## Mg7Pt8Tl (I4/mmm)
DFT (r2SCAN) results
magnetization M: 0.0 μB per atom

## Pt9Ag2Au4 (P-1)
DFT-PBEsol results
mean separation ⟨d⟩ between silver and its 12 closest neighbors: 2.813 Å